r²SCAN gives ScMg2Zn9 (R-3m) a hull distance of 15 meV/atom, a crystal binding energy relative to isolated atoms of 1.93 eV per atom, a density of states at the Fermi level of 0.36 per eV per atom, a Sommerfeld constant without mass enhancement of 10.1 mJ/(mol K²) and a crystallographic density Dx of 5.99 g/cm3.

r²SCAN gives MgTi5Zn6 (Immm) a hull distance of 36 meV/atom, a crystal binding energy relative to isolated atoms of 3.04 eV per atom, a density of states at the Fermi level of 0.40 per eV per atom, a Sommerfeld constant without mass enhancement of 11.4 mJ/(mol K²) and a crystallographic density Dx of 5.82 g/cm3.

r²SCAN predicts that CrCoIr2 (Cmcm, orthorhombic) has a hull distance of 49 meV/atom, a crystal binding energy relative to isolated atoms of 5.75 eV per atom, a density of states at the Fermi level of 0.63 per eV per atom, a Sommerfeld constant without mass enhancement of 5.96 mJ/(mol K²), a crystallographic density Dx of 15.7 g/cm3 and a DFT+SOC formation energy of -0.140 eV per atom.

r²SCAN gives Y5Zr (Cm, monoclinic) a hull distance of 69 meV/atom, a crystal binding energy relative to isolated atoms of 4.31 eV per atom, a density of states at the Fermi level of 0.88 per eV per atom, a Sommerfeld constant without mass enhancement of 12.48 mJ/(mol K²) and a crystallographic density Dx of 4.71 g/cm3.